{"formula": "Ca3Bi2Ge3O12", "sg": "Ia-3d", "xc": "hybrid DFT (HSE06)", "volume of the conventional unit cell (160 atoms) [Å³]": 2195, "volume per atom [Å³]": 13.72}
{"formula": "triclinic Li₂Si₃GeAs₆", "sg": "P1", "xc": "DFT (r2SCAN)", "unit cell volume (12 atoms) [Å³]": 262.4, "volume per atom [Å³]": 21.87}
{"formula": "triclinic ScSiBi₄", "sg": "P1̄", "xc": "r2SCAN+rVV10", "cell volume V [Å³]": 1424, "number of formula units Z": 8, "volume per atom [Å³]": 29.67}
{"formula": "PdSe", "sg": "P42/m", "xc": "r2SCAN+rVV10", "unit cell volume (16 atoms) [Å³]": 316.5, "volume per atom [Å³]": 19.78}
{"formula": "monoclinic WMnZn₂O₆", "sg": "P2₁/c", "xc": "r2SCAN+U", "volume of the unit cell (20 atoms) [Å³]": 215.4}
{"formula": "orthorhombic NiPd₃Fe₃Mn", "sg": "Pmm2", "xc": "DFT (r2SCAN)", "unit-cell volume (Z = 1) [Å³]": 107.3}
{"formula": "B1 HgTe", "xc": "MACE-MPA-0 (machine-learned potential)", "volume of the unit cell (Z = 4) [Å³]": 235.7}
{"formula": "fct PtFe", "xc": "DFT (r2SCAN)", "unit cell volume (Z = 1) [Å³]": 27.80, "volume per atom [Å³]": 13.90}